DFT results

HgIn2PaI6 [#146]
functional: r2SCAN+rVV10
mean Bader effective charge QB of Hg: -0.02 e
mean Bader effective charge QB of In: 0.66 e
mean Bader effective charge QB of Pa: 2.08 e
mean Bader effective charge QB of I: -0.56 e

K2AgAuH6 [#139]
functional: r2SCAN
mean Bader effective charge QB of K: 0.83 e
mean Bader effective charge QB of Ag: 0.09 e
mean Bader effective charge QB of Au: -0.02 e
mean Bader effective charge QB of H: -0.29 e

SrBiGaS4 [P21/m]
functional: r2SCAN+rVV10
mean Bader effective charge QB of Sr: 1.58 e
mean Bader effective charge QB of Bi: 1.42 e
mean Bader effective charge QB of Ga: 1.29 e
mean Bader effective charge QB of S: -1.07 e

SrCu2O2 [#141]
functional: r2SCAN
mean Bader effective charge QB of Sr: 1.57 e
mean Bader effective charge QB of Cu: 0.50 e
mean Bader effective charge QB of O: -1.29 e

GaGeF5 [Immm]
functional: r2SCAN
mean Bader effective charge QB of Ga: 2.22 e
mean Bader effective charge QB of Ge: 1.62 e
mean Bader effective charge QB of F: -0.77 e

lead hydroxide chloride [#12]
functional: r2SCAN+rVV10
mean Bader effective charge QB of Pb: 1.40 e
mean Bader effective charge QB of O: -1.23 e
mean Bader effective charge QB of H: 0.58 e
mean Bader effective charge QB of Cl: -0.74 e

HfMoGa6 [P4/mmm]
functional: r2SCAN
mean Bader effective charge QB of Hf: 1.26 e
mean Bader effective charge QB of Mo: 0.11 e
mean Bader effective charge QB of Ga: -0.23 e

Ca3LuTi4O12 [#6]
functional: r2SCAN+U
mean Bader effective charge QB of Ca: 1.59 e
mean Bader effective charge QB of Lu: 2.21 e
mean Bader effective charge QB of Ti: 2.30 e
mean Bader effective charge QB of O: -1.35 e

Y3NiRh [P21/m]
functional: r2SCAN
mean Bader effective charge QB of Y: 1.41 e
mean Bader effective charge QB of Ni: -1.49 e
mean Bader effective charge QB of Rh: -2.73 e

C16H18Cl2N2O10Pd [#2]
functional: r2SCAN+rVV10
mean Bader effective charge QB of N: -1.27 e
mean Bader effective charge QB of H: 0.28 e
mean Bader effective charge QB of Pd: 0.76 e
mean Bader effective charge QB of C: 0.63 e
mean Bader effective charge QB of O: -1.22 e
mean Bader effective charge QB of Cl: -0.56 e

Nb12PdAl3 [#47]
functional: r2SCAN
mean Bader effective charge QB of Nb: 0.19 e
mean Bader effective charge QB of Pd: -1.56 e
mean Bader effective charge QB of Al: -0.24 e

NaHgIn [#187]
functional: r2SCAN
mean Bader effective charge QB of Na: 0.81 e
mean Bader effective charge QB of Hg: -0.68 e
mean Bader effective charge QB of In: -0.13 e